Ag5Fe2F12 (C2/m, no. 12)
functional: r²SCAN+U
E_form: -1.8 eV atom⁻¹

NiAlSi (Cmce, no. 64)
functional: r2SCAN meta-GGA
E_form: -0.4 eV atom⁻¹

YCo2Ga2 (I4/mmm)
functional: r2SCAN meta-GGA
E_form: -0.4 eV atom⁻¹

WCuAl (Imma, no. 74)
functional: r²SCAN+rVV10
E_form: -0.1 eV atom⁻¹